| compound | symmetry | functional | result |
|---|---|---|---|
| tetragonal Y$_{4}$SnGeTe$_{2}$ | I$\bar{4}$m2, #119 | r²SCAN+rVV10 | volume of the conventional unit cell 456.5 Å³; number of formula units Z 2; volume per atom 28.53 Å³ |
| trigonal Rh$_{2}$Ga$_{2}$Sn | P$\bar{3}$m1, #164 | PET-OMAD-S (machine-learned potential) | unit cell volume (Z = 1) 83.67 Å³ |
| tetragonal LaNiRhSbP | P4/nmm, #129 | DFT-r2SCAN | cell volume 185.6 Å³; number of atoms in the cell 10; volume per atom 18.56 Å³ |
| Cu2HgSiS3Se | Cm | DFT (LDA) | unit cell volume 304.9 Å³; number of formula units Z 2 |
| trigonal Hg$_{4}$Mg$_{8}$Te$_{7}$SSe$_{4}$ | P3m1, #156 | MACE-MPA-0 (machine-learned potential) | unit cell volume 778.5 Å³; number of atoms in the cell 24 |
| PtRh3 | P4/mmm | HISS | volume of the conventional unit cell (Z = 1) 55.10 Å³ |
| hexagonal KCu$_{4}$P$_{2}$ | P6$_{3}$/mmc, #194 | r²SCAN+rVV10 | unit cell volume (Z = 2) 227.6 Å³ |
| monoclinic HfTeCl$_{3}$ | P2/c, #13 | DFT-r2SCAN | unit cell volume 626.8 Å³; number of atoms in the cell 20 |
| orthorhombic PdSi$_{2}$S$_{5}$ | Amm2, #38 | optB86b-vdW | volume of the conventional unit cell (Z = 2) 349.1 Å³ |
| monoclinic Li$_{3}$H$_{3}$I$_{2}$ClBr$_{3}$ | Cm, #8 | DFT-PBEsol | cell volume 587.4 Å³; number of formula units Z 2 |
| trigonal CuTaNbS$_{4}$ | P3m1, #156 | r²SCAN+rVV10 | cell volume (Z = 1) 123.7 Å³; volume per atom 17.67 Å³ |
| trigonal Nb$_{2}$Ta$_{2}$SSe$_{7}$ | P3m1, #156 | r²SCAN+D3(BJ) | cell volume V 259.6 Å³; number of formula units Z 1 |
| rhombohedral Ta$_{2}$B$_{2}$C | R$\bar{3}$m, #166 | DFT-r2SCAN | unit-cell volume (hexagonal axes, Z = 3) 148.5 Å³ |
| tetragonal TaTi$_{2}$NbAl$_{4}$ | I4/mmm, #139 | DFT-PBEsol | unit cell volume 772.3 Å³; number of formula units Z 6; volume per atom 16.09 Å³ |
| tetragonal IrNi$_{3}$CuAl$_{5}$ | P4mm, #99 | MACE-MPA-0 (machine-learned potential) | cell volume (Z = 1) 125.6 Å³ |
| monoclinic Li$_{2}$Ge$_{2}$Te$_{3}$ | C2/m, #12 | PET-MAD-S 1.6 (machine-learned potential) | unit cell volume 404.3 Å³; number of formula units Z 2 |